First-principles data

HSE gives NiPS (Pbcn, no. 60) a theoretical band gap of the monolayer of 2.37 eV.